Computed values

Formula & Space group & Method & Total magnetic moment per atom [μB/atom] \\
\hline
SrTl₄S₃ & I4/mcm, no. 140 & r2SCAN meta-GGA & 0.00 \\
BaBiO2Br & I4mm & r2SCAN meta-GGA & 0.00 \\
Li3AuO & Pm-3m & r2SCAN meta-GGA & 0.00 \\
InCuBr₄ & P3m1, no. 156 & DFT-LDA & 0.02 \\
SbBrF₂ & P2₁, no. 4 & r2SCAN+D4 & 0.00 \\
(C₄H₄N₂)(C₂Cl₂) & Pmmm, no. 47 & r2SCAN+D4 & 0.00 \\
Al₂Fe₂Ba₂H₁₃ & P312, no. 149 & r2SCAN meta-GGA & 0.00 \\
sodium yttrium fluoride & P4/mmm, no. 123 & r2SCAN meta-GGA & 0.00 \\
U₂Sr₂O₇ & Pm, no. 6 & r2SCAN+U & 0.00 \\
triclinic bismuth tantalate & - & r2SCAN meta-GGA & 0.00 \\
Be₅MgN₄ & P6₃mc, no. 186 & DFT (PBE) & 0.00 \\
hexagonal RuZrAs & - & DFT (PBEsol) & 0.00 \\
MnK₂I₆ & P2₁/c, no. 14 & DFT (PBE) & 0.00 \\
Au₂ThKGe₂ & P3̄m1, no. 164 & DFT (PBEsol) & 0.00 \\
Pd2Si & P-62m & r2SCAN meta-GGA & 0.00 \\
Li2MgZnSb2 & I-42d & optB86b-vdW & 0.00 \\